Computed values

crystal	space group	method	result
Mg2ZrCu9	R-3m	r²SCAN	average Bader charge of Mg 1.57 e; average Bader charge of Zr 1.62 e; average Bader charge of Cu -0.53 e
SrAu2Si2	P4/nmm	r²SCAN	average Bader charge of Sr 1.42 e; average Bader charge of Au -1.09 e; average Bader charge of Si 0.38 e
La3Cu4Zn2	C2/m	r²SCAN	average Bader charge of La 1.39 e; average Bader charge of Cu -0.77 e; average Bader charge of Zn -0.56 e
KSbOSe	Cc	r²SCAN+rVV10	average Bader charge of K 0.83 e; average Bader charge of Sb 1.45 e; average Bader charge of O -1.29 e; average Bader charge of Se -0.99 e